First-principles data

compound  symmetry  case  functional  Sommerfeld constant [mJ/(mol K²)]
AgCo3In2Ni2  R3m  -  PBEsol+DMFT  127.52
NbGe2  P6422  (0001) surface, 6.8 Å film  PBEsol+DMFT  8.547
Mn3Rh  -  (111)-cut slab, t ≈ 8 Å, outermost Mn atoms replaced with Ir  PBEsol+DMFT  21.340
Co8Pd  I4/mmm  +1% (001) biaxial strain  PBEsol+DMFT  170.82
AlFe3Nb2  P6_3/mmc  -  PBEsol+DMFT  89.52
CoGeSc  -  (10-10)-cut slab, thickness ≈ 11 Å, indices referred to the ordered cell, Hf substituted for the outermost Sc  PBEsol+DMFT  6.222
Au3Ni2Ti3  P-62m  -  PBEsol+DMFT  19.040
CoNiRuW  Pmmm  +1% (001) biaxial strain  PBEsol+DMFT  17.496